DFT results

RbNa2MoO4 (I-42m)
functional: r2SCAN+U
energy above the convex hull: 50 meV/atom
mass per unit volume: 3.63 g cm⁻³

WNiP₂ (P6₃/mmc, No. 194), conduction-band electrons
functional: HSE06 + spin-orbit coupling
absolute Seebeck coefficient S(T = 600 K) at doping level N = 1e+21 cm⁻³: -7 μV K⁻¹

ScRu4Sn3 (I4/mmm)
functional: r²SCAN
r2SCAN resistivity of a square wire of width 8 nm at 300 K: 23.8 μΩ·cm

Zr4IrCu3 (R-3m)
functional: r²SCAN
volume-normalised absorption cross-section of a small spherical particle in water over 400–700 nm: 21 μm²/μm³
volume-normalised absorption cross-section of a small spherical particle in water over 700–1350 nm: 4.6 μm²/μm³

BaGe₆N₈ (Imm2, No. 44)
functional: r²SCAN
energy above the convex hull: 0.0 meV/atom
cohesive energy E_c: 4.60 eV per atom
mass per unit volume: 5.48 g cm⁻³

wurtzite copper hydride
functional: HSEsol
C33: 169 GPa
C44: 42.0 GPa
C66: 38.3 GPa

Sr2CoO2Cl2 (I4/mmm)
functional: r2SCAN+U shifted to the HSE06 gap
long-wavelength limit of the optical refractive index n_∞: 1.86
ion-clamped dielectric constant: 3.46
real refractive index (589 nm): 1.89
optical birefringence (λ → ∞): 0.029
birefringence (λ = 589 nm): 0.038
Abbe coefficient: 38

CsCrVCl₆ (P312, No. 149)
functional: r2SCAN+U+rVV10
site-projected magnetic moment of Cr: 2.82 Bohr magnetons
site-projected magnetic moment of V: 2.45 Bohr magnetons

Ba2AlRuO6 (Fm-3m)
functional: r²SCAN
Curie–Weiss temperature: -302 K

CaSn₄Te₅ (Immm, No. 71)
functional: r2SCAN + spin-orbit coupling
remark: The undoped crystal's own electrons and holes change the coefficient by 10 μV/K or more up to 10¹⁸ per cm³ at 600 K and up to 10¹⁹ at 900 K, and the second set's often at heavier doping and lower temperature too. Those values hang on the gap, and on giving electrons and holes the same relaxation time. r2SCAN usually makes a gap too narrow. HSE06 gives these bands a gap of 0.40 eV
Seebeck coefficient at zero doping and T = 300 K: 110 μV K⁻¹
Seebeck coefficient at zero doping and T = 600 K: 67 μV K⁻¹
Seebeck coefficient at zero doping and T = 900 K: 50 μV K⁻¹

Hf₂N₂Te (Immm, No. 71)
functional: r²SCAN
G: 58.8 GPa
Young's modulus: 152 GPa
Poisson's ratio: 0.29
mass per unit volume: 8.90 g cm⁻³
bulk modulus of elasticity: 122 GPa
A_U: 2.1

YMgGa3 (Cmcm)
functional: r²SCAN
K_0: 70 GPa

KNbS₂ (P6₃/mmc, No. 194), H in an interstitial position
functional: r2SCAN with HSE06 band edges
remark: further charges may be stable
(+/-) charge transition level above the VBM: 0.86 eV
(+/-) charge transition level below the CBM: 0.42 eV

Cs₃Pr₂SmSe₆ (C2/m, No. 12)
functional: r2SCAN+rVV10 shifted to the HSE06 gap
long-wavelength limit of the optical refractive index n_∞: 2.28
ion-clamped dielectric constant: 5.22
real refractive index (589 nm): 2.45
optical birefringence (λ → ∞): 0.092
birefringence (λ = 589 nm): 0.132
Abbe coefficient: 9.3

LaSeF (lanthanum fluoride selenide) (R3̄m, No. 166), in the LaSF lattice
functional: r²SCAN
avg. NN distance r_NN: 2.685 angstrom
avg. NN distance at the Se site (4 neighbors): 2.897 angstrom

Li₃FeN₂ (lithium iron nitride) (Pmma, No. 51)
functional: r²SCAN
mass per unit volume: 3.26 g cm⁻³
signed distance to the hull of all other phases (positive above): 33 meV/atom
cohesive energy E_c: 3.70 eV per atom

Y₂Zn₅Sn (Cmcm, No. 63)
functional: r²SCAN
ω_p: 3.25 eV
rms Fermi velocity ⟨v_F²⟩^(1/2): 4.76 ×10⁵ m/s
interconnect figure of merit ρλ: 24.7 ×10⁻¹⁶ Ω m²
lowest Drude plasma frequency: 1.90 eV
Drude plasma energy (maximum over directions): 4.58 eV
ρλ product along the best axis: 13.3 ×10⁻¹⁶ Ω m²

PdInSn3 (C2/m)
functional: r²SCAN
V/N: 24.6 Å3/atom

monoclinic zirconia (P2₁/c, No. 14), oxygen–zirconium divacancy (V_O–V_Zr)
functional: r²SCAN
remark: the host may rearrange around v_O–v_Zr(+2); a lower state of v_O–v_Zr(+2) may be missing; the host may rearrange around v_Zr(0); v_Zr can rearrange into a lower defect
binding energy for (V_O-V_Zr)²⁺ formed from V_O²⁺ + V_Zr⁰ (positive means attraction): 0.85 eV

Fe₄Ni₂GeSi (P4̄m2, No. 115)
functional: r²SCAN
CIELAB lightness L*: 77
a* (CIELAB colour): 3
color parameter b*: 3
C* value in CIELAB color space: 4

TlInSeBr₆ (I4̄, No. 82)
functional: G0W0+BSE
refractive index n at 589 nm with electron-hole interaction: 2.534

La₄Mg₅ (I4/mmm, No. 139)
functional: r²SCAN
ω_p: 2.63 eV
rms Fermi velocity ⟨v_F²⟩^(1/2): 3.43 ×10⁵ m/s
interconnect figure of merit ρλ: 26.1 ×10⁻¹⁶ Ω m²
lowest Drude plasma frequency: 1.99 eV
Drude plasma energy (maximum over directions): 2.89 eV
ρλ product along the best axis: 21.7 ×10⁻¹⁶ Ω m²

Sr₃V₂Se₇ (I4/mmm, No. 139)
functional: GGA-PBEsol
net magnetization: 0.19 μ_B/atom

Sr₃CdPtO₆ (R3̄c, No. 167)
functional: r²SCAN
maximum phonon frequency: 608 1/cm
highest longitudinal-optic mode frequency at the Brillouin zone centre: 608 1/cm
average phonon frequency ⟨ω⟩: 281 1/cm
Debye temperature Θ_D based on the mean phonon frequency ⟨ω⟩: 540 K
largest gap in the phonon spectrum: 21 1/cm
zero-point vibrational energy (ZPVE): 52.3 meV/atom

P4/nmm NdSF(001)/R3̄m Sr₃V₂O₈(0001) stack
functional: r2SCAN+rVV10 with HSE06 band edges
remark: 4f levels left out
valence-band offset (NdSF minus Sr₃V₂O₈): 0.82 eV
conduction-band offset (NdSF minus Sr₃V₂O₈): -2.36 eV

FePtNi4 (C2/m), +1.8% shear strain between [001] and [010]
functional: PBEsol+DMFT
theoretical band gap E_g: 0.00 eV

TiMoC₂ (R3̄m, No. 166)
functional: r²SCAN
electric field gradient V_zz at Ti: 1.85 ×10²¹ V/m²
EFG asymmetry parameter η at the Ti site: 0.00
magnitude of the Ti quadrupole coupling constant: 11.1 MHz
highest nuclear quadrupole resonance frequency of titanium: 2.37 MHz
electric field gradient V_zz at Mo: -5.58 ×10²¹ V/m²
EFG asymmetry parameter η at the Mo site: 0.00

Zr₃Nb₂WC₆ (C2/m, No. 12)
functional: r²SCAN
net magnetization: 0.00 μ_B/atom

orthorhombic barium orthosilicate (Pnma, No. 62), O monovacancy, Wyckoff position 4c at (0.49, 0.25, 0.58), growth conditions giving the defect its lowest formation energy
functional: r2SCAN with HSE06 band edges
remark: further charges may be stable; From another starting structure this defect rearranged the whole cell, so a lower form exists, its energies are upper limits, and its levels may be wrong
formation energy with the Fermi level at midgap: 0.69 eV

AgAl₃As₂Te₂ (P4̄m2, No. 115), antisite As on the Te sublattice
functional: r2SCAN+rVV10 with HSE06 band edges
ZPL energy for hole capture by the -1 charge state: 0.86 eV
reorganisation energy λ for hole capture by a centre of charge -1: 0.17 eV
mean phonon energy of the q → q + 1 hole-capture transition with q = -1: 24 meV
classical barrier for nonradiative hole capture in charge state -1: 0.73 eV
peak emission energy E_em for hole capture at charge -1 (if radiative): 0.70 eV
full width at half maximum of the emission band at 300 K for hole capture at charge -1: 0.23 eV

cubic perovskite lead zirconate
functional: r2SCANh+SOC
theoretical direct band gap: 3.113 eV
median energy of optical excitations: 6.617 eV

TbAu₂Al₂ (P4/nmm, No. 129)
functional: r²SCAN
E_f: -0.79 eV per atom